orthorhombic Cu4Pd2AuSn (Amm2) | HSE06 | unit-cell volume 232.6 Å³ | number of atoms in the cell 16
rhombohedral Ni2Co3 (R-3m) | r²SCAN | volume of the unit cell (hexagonal axes) 159.2 Å³ | number of formula units Z 3
orthorhombic ScFeGa2 (Cmcm) | r²SCAN | volume of the conventional unit cell (16 atoms) 255.5 Å³
tetragonal MgLa2Hg3 (P4/mmm) | r²SCAN | unit cell volume 156.4 Å³ | number of formula units Z 1
orthorhombic Ti5Ge (Cmmm) | PET-OMAD-S (machine-learned potential) | volume of the conventional unit cell 190.8 Å³ | number of formula units Z 2
Ti7Ta5Pd16 (P4mm) | r²SCAN | cell volume V 440.2 Å³ | number of atoms in the cell 28
hexagonal Na3Sb | PET-OMat-S (machine-learned potential) | volume of the unit cell (8 atoms) 239.3 Å³
TiWN (P4/nmm) | r²SCAN | unit cell volume 71.64 Å³ | number of atoms in the cell 6 | volume per atom 11.94 Å³
rhombohedral BaSrTi2O6 (R3m) | HSE06 | unit-cell volume (hexagonal axes, 30 atoms) 371.7 Å³
monoclinic ZnGaSiN3 (Cc) | HSE06 | cell volume V (Z = 4) 255.8 Å³ | volume per atom 10.66 Å³
rock-salt BaSe (Fm-3m) | PBEsol | volume of the conventional unit cell 282.0 Å³ | number of atoms in the cell 8
rhombohedral NaLi2Pd3 (R3m) | r²SCAN | unit cell volume (hexagonal axes, Z = 3) 297.5 Å³ | volume per atom 16.53 Å³